Computed values

## Ag6SiF12 (R-3)
r²SCAN results
energy above hull: 9 meV/atom
cohesive energy: 3.53 eV/atom
states at Fermi level: 0.40 per eV per atom
unenhanced Sommerfeld coefficient: 18.1 mJ/(mol K²)
density: 5.49 g/cm³

## Sr$_3$Zn$_3$Ga$_8$ (#12)
r²SCAN results
energy above hull: 104 meV/atom
cohesive energy: 2.68 eV/atom
states at Fermi level: 0.34 per eV per atom
unenhanced Sommerfeld coefficient: 11.2 mJ/(mol K²)
density: 5.84 g/cm³

## La$_2$Ni$_8$Sb (#38)
r²SCAN results
energy above hull: 125 meV/atom
cohesive energy: 4.61 eV/atom
states at Fermi level: 0.71 per eV per atom
unenhanced Sommerfeld coefficient: 18.5 mJ/(mol K²)
density: 8.31 g/cm³
formation energy with spin-orbit coupling: -0.283 eV/atom

## ZrTiNi$_2$Ge$_4$ (#99)
r²SCAN results
energy above hull: 89 meV/atom
cohesive energy: 4.91 eV/atom
states at Fermi level: 0.59 per eV per atom
unenhanced Sommerfeld coefficient: 11.04 mJ/(mol K²)
density: 7.40 g/cm³

## ordered W$_{0.5}$Mo$_{0.5}$B (#38)
r2SCAN, harmonic, at constant volume results
harmonic heat capacity at 298 K by r2SCAN: 37.0 J/(mol K)

## RhCo$_3$ (#44)
PBEsol+DMFT results
electronic heat capacity coefficient γ: 48.24 mJ/(mol K²)

## FePd$_{12}$In$_3$ (#123)
r²SCAN results
energy above hull: 24 meV/atom
cohesive energy: 4.21 eV/atom
states at Fermi level: 0.66 per eV per atom
unenhanced Sommerfeld coefficient: 24.8 mJ/(mol K²)
density: 11.17 g/cm³

## Ag$_4$Zn (#62)
r2SCAN, quasi-harmonic to first order, at constant pressure, with the electrons' part, if any results
heat capacity at constant pressure at 300 K by r2SCAN: 129.0 J/(mol K)

## Be$_2$GaPN$_4$ (#121)
r2SCAN, harmonic results
ratio of the lowest phonon gap's upper edge to its lower (1 if there is no gap) by r2SCAN: 1.09
zero-point energy by r2SCAN: 110.6 meV per atom
vibrational entropy at 298 K by r2SCAN: 70.4 J/(mol K)

## TiRhSi (P-62m)
r²SCAN results
energy above hull: 22 meV/atom
cohesive energy: 5.93 eV/atom
states at Fermi level: 0.75 per eV per atom
unenhanced Sommerfeld coefficient: 5.31 mJ/(mol K²)
density: 6.92 g/cm³

## Ga$_2$Al (#65)
r²SCAN results
energy above hull: 117 meV/atom
cohesive energy: 2.97 eV/atom
states at Fermi level: 0.36 per eV per atom
unenhanced Sommerfeld coefficient: 2.52 mJ/(mol K²)
density: 5.45 g/cm³

## C54 TiGe$_2$, [001] axis strained uniaxially by -1.5%
PBEsol+DMFT results
electronic heat capacity coefficient γ: 2.652 mJ/(mol K²)

## Rh$_2$VO$_6$ (#150)
r²SCAN results
energy above hull: 44 meV/atom
cohesive energy: 5.13 eV/atom
states at Fermi level: 0.39 per eV per atom
unenhanced Sommerfeld coefficient: 8.37 mJ/(mol K²)
density: 6.50 g/cm³

## Fe$_2$Al$_9$ (#14)
PBEsol+DMFT at 600 K with a fixed double counting results
magnetic ions' share of the states at the poorer edge of the gap by DMFT, taken as 0 if there is no gap or a wide band sets it: 0.00 %
electronic heat capacity coefficient by DMFT: 18 mJ/(mol K²)

## Li3Zn2PtO6 (C2/m)
r²SCAN results
energy above hull: 19 meV/atom
cohesive energy: 4.06 eV/atom
states at Fermi level: 0.41 per eV per atom
unenhanced Sommerfeld coefficient: 11.5 mJ/(mol K²)
density: 6.55 g/cm³
formation energy with spin-orbit coupling: -1.540 eV/atom

## ScInSe$_2$ (#166)
PET-OMAD-S (machine-learned potential) results
entropy at 298.15 K: 168.72 J/(mol K)

## AlBS$_3$ (#36)
r2SCAN+rVV10 results
vibrational entropy (50 K): 3.5 J/(mol K)
vibrational entropy (100 K): 17.5 J/(mol K)
vibrational entropy (200 K): 56.5 J/(mol K)
vibrational entropy (298 K): 91.5 J/(mol K)
vibrational entropy (600 K): 167.0 J/(mol K)
vibrational entropy (1000 K): 228.0 J/(mol K)

## tetragonal Mo5Si3 (I4/mcm)
r²SCAN results
heat capacity at constant pressure at 300 K: 180.8 J/(mol K)
specific heat at 300 K: 0.321 J/(g K)
electrons part of heat capacity: 3.2 J/(mol K)
observed: heat capacity 43.095 cal/(mol K) (298 K)

## KSr(BH$_4$)$_3$ (#33)
r²SCAN results
isochoric heat capacity (50 K): 51 J/(mol K)
isochoric heat capacity (100 K): 102 J/(mol K)
isochoric heat capacity (200 K): 158 J/(mol K)
isochoric heat capacity (298 K): 190 J/(mol K)
isochoric heat capacity (600 K): 269 J/(mol K)
isochoric heat capacity (1000 K): 335 J/(mol K)

## Ir$_3$Ni$_4$ (#12)
PBEsol+DMFT results
electronic heat capacity coefficient γ: 23.471 mJ/(mol K²)

## pyrite-type PtSb$_2$ (#205), element: Sb
r2SCAN+rVV10, harmonic, at constant volume results
harmonic heat capacity at 298 K by r2SCAN: 71.7 J/(mol K)
observed: heat capacity 68.6 J/(mol K) (298.15 K)

## RbNa$_3$Li$_{12}$Si$_4$O$_{16}$ (#87)
r²SCAN results
isochoric heat capacity (50 K): 68 J/(mol K)
isochoric heat capacity (100 K): 220 J/(mol K)
isochoric heat capacity (200 K): 472 J/(mol K)
isochoric heat capacity (298 K): 626 J/(mol K)
isochoric heat capacity (600 K): 806 J/(mol K)
isochoric heat capacity (1000 K): 860 J/(mol K)

## CaPtIn$_3$ (#62)
r²SCAN results
energy above hull: 45 meV/atom
cohesive energy: 3.64 eV/atom
states at Fermi level: 0.26 per eV per atom
unenhanced Sommerfeld coefficient: 3.05 mJ/(mol K²)
density: 8.13 g/cm³
formation energy with spin-orbit coupling: -0.638 eV/atom

## V2FeGaN (P4/mmm)
PBEsol+DMFT results
electronic heat capacity coefficient γ: 38.405 mJ/(mol K²)